Calculated properties

At the r2SCAN meta-GGA level, hexagonal Mg3NiPt2In3 [P-62m] shows an energy above the convex hull of 52 meV/atom, an E_coh of 3.66 eV/atom, a density of states at the Fermi energy of 0.30 per eV per atom, a band value of the electronic specific heat coefficient of 6.48 mJ/(mol K²), a volumetric mass density of 8.91 g/cm³ and a formation energy with SOC of -0.498 eV/atom.
At the r2SCAN meta-GGA level, V2ZnC [R3m] shows an energy above the convex hull of 29 meV/atom, an E_coh of 5.02 eV/atom, a density of states at the Fermi energy of 0.43 per eV per atom, a band value of the electronic specific heat coefficient of 4.04 mJ/(mol K²) and a volumetric mass density of 6.30 g/cm³.